Calculated properties

DFT (r2SCAN) predicts that Ba4PtO6 in R-3c (at 300 K) has a κ_lat of 2.8 W m-1 K-1, a κ_lat without phonon-isotope scattering of 2.8 W m-1 K-1, a lattice thermal conductivity including grain-boundary scattering (100 nm grains) of 2.1 W m-1 K-1, a phononic thermal diffusivity of 1.4 mm²/s, a constant-volume volumetric heat capacity ρc_v of 2.05 MJ/(m³ K) and a heat-capacity-weighted anharmonic phonon linewidth as a percentage of frequency of 2.2. DFT (r2SCAN) predicts that PRhSb in #14 (at 300 K) has a κ_lat of 25 W m-1 K-1, a κ_lat without phonon-isotope scattering of 25 W m-1 K-1, a lattice thermal conductivity including grain-boundary scattering (100 nm grains) of 10 W m-1 K-1, a phononic thermal diffusivity of 12 mm²/s, a constant-volume volumetric heat capacity ρc_v of 2.01 MJ/(m³ K) and a heat-capacity-weighted anharmonic phonon linewidth as a percentage of frequency of 0.40. DFT (r2SCAN) predicts that Cu2HgSSe3Sn in #8 (at 300 K) has an a-axis lattice thermal conductivity of 1.7 W m-1 K-1, a b-axis lattice thermal conductivity of 1.6 W m-1 K-1 and a lattice thermal conductivity along the c axis of 1.4 W m-1 K-1. DFT (r2SCAN) predicts that CaMn2P2 in #164 (at 600 K) has an a-axis lattice thermal conductivity of 5.1 W m-1 K-1, a b-axis lattice thermal conductivity of 5.1 W m-1 K-1 and a lattice thermal conductivity along the c axis of 4.4 W m-1 K-1. DFT (r2SCAN) predicts that MgN5O2P3Sr in #14 (at 300 K) has a κ_lat of 3.9 W m-1 K-1, a κ_lat without phonon-isotope scattering of 4.0 W m-1 K-1, a lattice thermal conductivity including grain-boundary scattering (100 nm grains) of 2.8 W m-1 K-1, a phononic thermal diffusivity of 1.8 mm²/s, a constant-volume volumetric heat capacity ρc_v of 2.14 MJ/(m³ K) and a heat-capacity-weighted anharmonic phonon linewidth as a percentage of frequency of 1.4. r2SCAN+U gives MgMnO3 in #62 (at 600 K) a κ_lat of 3.9 W m-1 K-1, a κ_lat without phonon-isotope scattering of 3.9 W m-1 K-1, a lattice thermal conductivity including grain-boundary scattering (100 nm grains) of 3.4 W m-1 K-1, a phononic thermal diffusivity of 0.94 mm²/s, a constant-volume volumetric heat capacity ρc_v of 4.16 MJ/(m³ K) and a heat-capacity-weighted anharmonic phonon linewidth as a percentage of frequency of 5.1. DFT (r2SCAN) predicts that conichalcite AsCaCuHO5 (at 600 K) has a κ_lat of 1.8 W m-1 K-1, a κ_lat without phonon-isotope scattering of 1.8 W m-1 K-1, a lattice thermal conductivity including grain-boundary scattering (100 nm grains) of 1.6 W m-1 K-1, a phononic thermal diffusivity of 0.54 mm²/s, a constant-volume volumetric heat capacity ρc_v of 3.25 MJ/(m³ K) and a heat-capacity-weighted anharmonic phonon linewidth as a percentage of frequency of 6.9. DFT (r2SCAN) predicts that InLaS3 in #62 (at 300 K) has an a-axis lattice thermal conductivity of 1.5 W m-1 K-1, a b-axis lattice thermal conductivity of 2.1 W m-1 K-1 and a lattice thermal conductivity along the c axis of 1.6 W m-1 K-1. DFT (r2SCAN) predicts that CCaCsFO3 in #189 (at 300 K) has an a-axis lattice thermal conductivity of 1.5 W m-1 K-1 and a b-axis lattice thermal conductivity of 1.5 W m-1 K-1. r2SCAN+U gives CoGeO6Ru in #163 (at 300 K) (remark: metallic, and in good metals electrons carry most of the heat; the lattice part leaves out scattering by electrons, so may be too high) an a-axis lattice thermal conductivity of 9.5 W m-1 K-1, a b-axis lattice thermal conductivity of 9.5 W m-1 K-1 and a lattice thermal conductivity along the c axis of 6.8 W m-1 K-1. r2SCAN+rVV10 gives SiTe2 in #122 (at 300 K) an a-axis lattice thermal conductivity of 2.9 W m-1 K-1, a b-axis lattice thermal conductivity of 2.9 W m-1 K-1 and a lattice thermal conductivity along the c axis of 3.7 W m-1 K-1. r2SCAN+U predicts that Mn2Na4O5 in #70 (at 600 K) has an a-axis lattice thermal conductivity of 7.4 W m-1 K-1, a b-axis lattice thermal conductivity of 2.5 W m-1 K-1 and a lattice thermal conductivity along the c axis of 3.7 W m-1 K-1.